First-principles data

Ge1 O3 Zn2 (C2) by MACE-MPA-0 (machine-learned potential) => unit cell volume 309.2 Å³, number of atoms in the cell 24
Gd3AsO7 (C2221) by MACE-MPA-0 (machine-learned potential) => volume of the unit cell (44 atoms) 578.7 Å³, volume per atom 13.15 Å³
Mg1 Se2 Zn1 (P3m1) by PET-OMAD-S (machine-learned potential) => unit cell volume 96.98 Å³, number of formula units Z 1
Fe1 Pd1 Pt2 (P4/mmm) by r²SCAN => cell volume V (Z = 1) 58.37 Å³
Sb3As5O12 (P1) by PBE+D3(BJ) => volume of the unit cell 329.5 Å³, number of atoms in the cell 20
MgZn4O5 (P3m1) by HSE06+D3 => unit cell volume 232.6 Å³, number of formula units Z 2, volume per atom 11.63 Å³
Pd4 Pt1 (R-3m) by GGA-PBEsol => unit-cell volume (hexagonal axes, 15 atoms) 219.5 Å³
YCoIr4 (Cmmm) by GGA-PBEsol => volume of the unit cell (12 atoms) 192.7 Å³, volume per atom 16.06 Å³
As3 In5 N2 (Imm2) by r²SCAN => volume of the unit cell 448.6 Å³, number of atoms in the cell 20
Mg2GeSiO6 (Cc) by r²SCAN => cell volume 451.2 Å³, number of atoms in the cell 40, volume per atom 11.28 Å³
Al2 Fe2 Y1 (I4/mmm) by GGA-PBEsol => conventional cell volume 158.7 Å³, number of atoms in the cell 10
calcite-type scandium borate by GGA-PBEsol => conventional cell volume (hexagonal axes) 299.3 Å³, number of atoms in the cell 30, volume per atom 9.976 Å³
Ba1 F6 Pd1 Rb1 (Imma) by r²SCAN => conventional cell volume (36 atoms) 688.3 Å³, volume per atom 19.12 Å³
Ba3 Lu1 O12 V4 (R-3m) by PBE+U => cell volume (hexagonal axes) 745.2 Å³, number of formula units Z 3
MnIrSn (F-43m) by r2SCAN+rVV10 => unit-cell volume 230.6 Å³, number of formula units Z 4
ordered TiGa1.5Al0.5 (I-4m2) by r²SCAN => unit cell volume (24 atoms) 369.8 Å³